First-principles data

formula  symmetry  system  functional  bulk modulus [GPa]
trigonal In3Ag2Co2Sb3  P3m1  in the In3Cu2Co2Sb3 lattice  r2SCAN  126
tetragonal Cr2Ir3Zn  P4/mmm  -  r2SCAN  233
monoclinic BaSb2  P2_1/m  -  r2SCAN+rVV10  34
hexagonal CaRh6SiAs3  P-6m2  -  r2SCAN  193
orthorhombic Ta3Nb4Pd  Pmmm  -  r2SCAN  193
tetragonal La2MgCu4Ga3  P-4m2  -  r2SCAN  81
CuGePSe  Pca21  -  r2SCAN  77
cubic DySe  Fm-3m  -  r2SCAN  89
wurtzite-stannite Cu2MnGeSe4  -  -  r2SCAN  64
tetragonal BaLaAu  I4mm  -  r2SCAN  31
La3Al5O12 garnet  -  -  r2SCAN  172
orthorhombic AgBi2SbS5  Cmc2_1  -  r2SCAN+rVV10  39